Computed values

Rh3Al [I4/mmm]; r²SCAN; reflectance (450 nm): 63 %; reflectance (550 nm): 63 %; reflectance (633 nm): 68 %; reflectance (650 nm): 69 %
PdZn15P32 [P1]; r²SCAN; volume: 19.6 Å³/atom
V(PO4)F [P-1]; r2SCAN+U; mean Bader basin volume (V): 7.1 Å³; mean Bader basin volume (P): 2.7 Å³; mean Bader basin volume (O): 13.4 Å³; mean Bader basin volume (F): 13.5 Å³
CeThS4 [P4/mmm]; r²SCAN; mean Bader basin volume (Ce): 18.4 Å³; mean Bader basin volume (Th): 20.1 Å³; mean Bader basin volume (S): 26.7 Å³
TlGdMnS3 [Cmcm]; r2SCAN+rVV10; mean electron effective mass: 3.70 m_e
Zn4MnSe5 [Cm], evaluated at temperature T = 300 K; r²SCAN; median free path (heat carriers): 170 nm; median speed (heat carriers): 2.3 km/s; median lifetime (heat carriers): 62 ps
4H-SiC [P63mc], scandium substitutional on silicon adjacent to the carbon self-interstitial; HSE (remark: shallow levels aren't counted); lowest stable charge: -2 e
Cu2InAlSe4 [I-4], electrons; HSE06 + SOC; highest power factor over relaxation time (300 K): 1.5 ×10¹⁰ W/(m K² s); highest power factor over relaxation time (600 K): 4.0 ×10¹⁰ W/(m K² s); highest power factor over relaxation time (900 K): 7.1 ×10¹⁰ W/(m K² s)
ZrTa2Mn3 [P4/mmm]; r²SCAN; shear modulus: 95.6 GPa; Young's modulus: 249 GPa; Poisson ratio: 0.30; density: 11.6 g/cm³; hydrostatic bulk modulus: 209 GPa; universal anisotropy index: 0.68
Cd2OS [I-42d]; GW (G0W0@r2SCAN); quasiparticle weight at valence top: 0.73; quasiparticle weight at conduction bottom: 0.79; calculated band gap with spin-orbit coupling: 1.37 eV; calculated least direct gap with spin-orbit coupling: 1.37 eV
cubic NaBr(100) deposited on rhombohedral Sb2Te2Se(0001); r2SCAN+rVV10; work of separation: 0.196 J/m²; shortest distance across: 3.61 Å; interface dipole: 0.00394 eV
Hf3SiO8 [I-42m], fluorine substitutional on oxygen, Wyckoff site 8i, x = 0.19, y = 0.19, z = 0.16; r2SCAN with HSE06 band edges (remark: further charges may be stable); unpaired electrons (charge +1): 0.00; unpaired electrons (charge 0): 1